DFT results

We ran SG4 on vacancy-ordered double perovskite Cs2HfCl6 and found that its highest zone-centre vibration of the computed cell is 324.4 cm⁻¹.